gamma-Cu3Sn [Fm-3m] by DFT (r2SCAN) → frequency of the strongest Raman-active phonon 130 1/cm
BeCN2 [I-42d] by DFT (r2SCAN) → frequency of the strongest Raman-active phonon 1384 1/cm, percentage share of the strongest Raman line in the spectrum's area 52, scattering efficiency of the strongest Raman line 270 ×10⁻⁹ per cm per sr, total Raman efficiency S_tot 520 ×10⁻⁹ per cm per sr, average ion-clamped dielectric constant 3.51
NdP3O9·3H2O [P-6] by DFT (r2SCAN) → frequency of the strongest Raman-active phonon 63 1/cm, percentage share of the strongest Raman line in the spectrum's area 14, scattering efficiency of the strongest Raman line 42 ×10⁻⁹ per cm per sr, total Raman efficiency S_tot 310 ×10⁻⁹ per cm per sr, average ion-clamped dielectric constant 2.52
ordered Cd0.2Zn0.8Se0.8S0.2 [Imm2] by DFT (r2SCAN) → frequency of the strongest Raman-active phonon 284 1/cm, percentage share of the strongest Raman line in the spectrum's area 17, scattering efficiency of the strongest Raman line 36 ×10⁻⁹ per cm per sr, total Raman efficiency S_tot 210 ×10⁻⁹ per cm per sr, average ion-clamped dielectric constant 6.25
Zn3In2O6 [R3m] by DFT (r2SCAN) → frequency of the strongest Raman-active phonon 508 1/cm, percentage share of the strongest Raman line in the spectrum's area 49, scattering efficiency of the strongest Raman line 590 ×10⁻⁹ per cm per sr, total Raman efficiency S_tot 1200 ×10⁻⁹ per cm per sr, average ion-clamped dielectric constant 4.46
NaTlF4 [P3121] by DFT (r2SCAN) → frequency of the strongest Raman-active phonon 413 1/cm, percentage share of the strongest Raman line in the spectrum's area 49, scattering efficiency of the strongest Raman line 180 ×10⁻⁹ per cm per sr, total Raman efficiency S_tot 370 ×10⁻⁹ per cm per sr, average ion-clamped dielectric constant 2.62
ordered Mg0.25Cd0.75Te [Amm2] by r2SCAN+rVV10 and r2SCAN → frequency of the strongest Raman-active phonon 115 1/cm, percentage share of the strongest Raman line in the spectrum's area 23, scattering efficiency of the strongest Raman line 44 ×10⁻⁹ per cm per sr, total Raman efficiency S_tot 190 ×10⁻⁹ per cm per sr, average ion-clamped dielectric constant 6.71
NiAs-type TiAs by DFT (r2SCAN) → frequency of the strongest Raman-active phonon 191 1/cm